Computed values

orthorhombic P₄Sr₃ in Fdd2 by strained cells' stresses (r2SCAN+rVV10) → longitudinal elastic stiffness given to AMSET 88 GPa
orthorhombic Al₂Ca₅Sb₆ in Pbam, point defect Hᵢ by r2SCAN+rVV10 with HSE06 band edges (remark: further charges may be stable) → (+1/-1) CTL above the VBM 0.08 eV, (+1/-1) CTL below the CBM 0.55 eV
monoclinic Cl₆CuMn in C2/m by r2SCAN+U+rVV10 → electron band mass 4.40 m_0
monoclinic PbS₃ in P2₁/m, (001)-oriented surface, outermost layer S, subsurface S and S, from the bulk band edges by HSE06 hybrid DFT → surface electron affinity (EA) 4.49 eV
monoclinic Au₃Cu₄Ga₂ in C2/m by r2SCAN meta-GGA → ΔHf -0.08 eV per atom
tetragonal B₂FeRu₅Zr₂ in P4/mbm by r2SCAN meta-GGA → density of states at the Fermi level 0.43 per eV per atom
monoclinic C₈H₇IO in Cc by r2SCAN+rVV10 → closest C–H contact distance 1.08 angstrom, closest C–O contact distance 1.23 angstrom, shortest C–C bond length 1.39 angstrom, closest C–I contact distance 2.09 angstrom
monoclinic AuCa₃Sb in P2₁/m by r2SCAN+rVV10 → net spin magnetic moment including spin–orbit interaction 0.33 μB per formula unit
ZnBeSe2 in Cm by r2SCAN meta-GGA → second-order elastic constant C11 141 GPa, second-order elastic constant C12 31.5 GPa, second-order elastic constant C13 42.8 GPa, second-order elastic constant C22 130 GPa, second-order elastic constant C23 49.0 GPa, second-order elastic constant C33 128 GPa
cubic ClNSi₂Sr₆ in Fm3̄m by HSE06 hybrid DFT → theoretical electronic band gap 0.47 eV
tetragonal CuGe₄La₂Mn₃ in P4̄m2 by r2SCAN meta-GGA (remark: metallic, and in good metals electrons carry most of the heat) → Pugh's ductility index (B/G) 1.52, compressional wave velocity 4.80 km/s, transverse wave speed cT 2.85 km/s, average sound speed v_avg 3.15 km/s, Debye temperature 350 K, glass limit of κ_lat 0.81 W m-1 K-1
B19 MoRh in Pmma, +4.5% shear strain between [100] and [001] by optB88-vdW → DOS within ~0.2 eV of EF 0.790 states/eV per atom, mean Fermi velocity ⟨vF⟩ 4.789 10⁵ m/s, strain-induced change in total energy 10.37 meV atom⁻¹, τ 5.088 GPa
18H-CSi, at 300 K by r2SCAN meta-GGA → lattice contribution to the thermal conductivity 390 W m-1 K-1, isotopically pure lattice thermal conductivity 440 W m-1 K-1, lattice thermal conductivity κL for 100 nm grains 85 W m-1 K-1, phonon thermal diffusivity Dph 180 mm²/s, ρc_v 2.14 MJ/(m³ K), anharmonic phonon line width in % of frequency (heat-capacity-weighted average) 0.13 [lab value: CSi (6H, P63mc): thermal conductivity 4.9 W/(cm K) (298 K)]
K2CeBr2Cl4 in C2/m by r2SCAN+rVV10 → slope of Eg versus pressure 11.7 meV/GPa, theoretical dE_g/d ln V -0.16 eV, theoretical direct-gap volume deformation potential aV -0.17 eV, bulk modulus of elasticity 13.5 GPa
tetragonal Cu₂O₅S₂Sc₂Sr₃ in I4/mmm by r2SCAN+rVV10 → ΔHf -2.70 eV per atom
C7H5Cl2NO2 in P-1, on the lattice of C7H5Br2NO2 by RS-DDH → theoretical electronic band gap 5.23 eV
tetragonal O₈SiZr₃ in I4̄2m by DFT (PBEsol) → bulk elastic modulus 225 GPa
cubic F₁₂SrTl₄Zn₃ in Im3̄m by r2SCAN meta-GGA → zz component of the Tl electric-field-gradient tensor in its principal axis system 5.22 ×10²¹ V/m², electric field gradient asymmetry η at the thallium nucleus 0.00, zz component of the Sr electric-field-gradient tensor in its principal axis system 0.00 ×10²¹ V/m², zz component of the Zn electric-field-gradient tensor in its principal axis system -5.56 ×10²¹ V/m², electric field gradient asymmetry η at the zinc nucleus 0.00, unsigned quadrupole coupling constant (QCC) of Zn 16.4 MHz
tetragonal Ge₂HfIr in P4/nmm by HSE06 hybrid DFT → lowest q = 0 optical phonon frequency ν_opt (minus sign if imaginary) 82.48 cm⁻¹
rhombohedral AcKO₆Se₂ in R3̄ by r2SCAN meta-GGA → electron effective mass for density of states calculations 6.9 m_0, effective density of states for electrons at T = 300 K 4.6e+20 per cm³, energy separation between the two lowest conduction bands 0.48 eV, mh* 1.6 m_0, m*_DOS,h 1.7 m_0, NV (300 K) 5.5e+19 per cm³
cubic Ir₂Ta in Fd3̄m by SevenNet-l3i5 (machine-learned potential) → V/N 15.9 Å³ per atom
trigonal AsBO₅Pb in P3₁ by r2SCAN meta-GGA → electron band mass 0.83 m_0
double perovskite CrO₆OsSr₂ in R3̄ by r2SCAN+U → V/N 11.9 Å³ per atom
orthorhombic AsCo₂NSr in Cmcm by r2SCAN meta-GGA → closest Co–N contact distance 1.79 angstrom, closest Co–As contact distance 2.44 angstrom, closest Sr–N contact distance 2.65 angstrom
orthorhombic AlCePt in Pnma by r2SCAN meta-GGA → Drude plasma frequency 2.30 eV, rms band velocity at the Fermi level 2.25 ×10⁵ m/s, ρ0 × λ 26.6 ×10⁻¹⁶ Ω m², lowest free-carrier plasma energy 2.03 eV, largest principal plasma frequency 2.53 eV, resistivity–mean free path product along the best axis 22.4 ×10⁻¹⁶ Ω m²
orthorhombic Cr₃V₁₃ in Amm2, neutral point defect Hᵢ, 32-atom cell, Cr-rich by PET-OMat-S (machine-learned potential) → ΔEf -0.36 eV
monoclinic C₄N₈O₁₂SeTeY₁₂ in P2/m by r2SCAN meta-GGA → modulus of rigidity (G) 32 GPa, Young's modulus (Y) 88 GPa
rhombohedral Mg₂O₆RuTl in R3 by HSE06 hybrid DFT → ΔHf -1.57 eV per atom
tetragonal Ag₂CdS₄Ti in I4̄2m by r2SCAN meta-GGA → unsigned quadrupole coupling constant (QCC) of Ti 5.48 MHz, highest pure quadrupole resonance frequency of titanium 1.17 MHz, zz component of the S electric-field-gradient tensor in its principal axis system 2.37 ×10²¹ V/m², electric field gradient asymmetry η at the sulfur nucleus 0.24, unsigned quadrupole coupling constant (QCC) of S 3.98 MHz, highest pure quadrupole resonance frequency of sulfur 2.01 MHz
monoclinic In₂MnS₂Se₂ in C2 by r2SCAN+rVV10 → F_vib(50 K) 30 meV atom⁻¹, F_vib(100 K) 25 meV atom⁻¹, F_vib(298 K) -29 meV atom⁻¹, F_vib(600 K) -171 meV atom⁻¹, F_vib(1000 K) -418 meV atom⁻¹
orthorhombic ordered Fe₃Ga₀.₅Al₀.₅ in Cmmm by r2SCAN meta-GGA → largest local moment 2.59 μ_B, net magnetization 1.75 T, magnitude of the spin polarisation P at the Fermi energy 49 %, ferromagnetic stabilization energy relative to the lowest competing magnetic order 44 meV per magnetic atom
trigonal GaO₆PaSn in P3̄1c by r2SCAN meta-GGA → V/N 12.3 Å³ per atom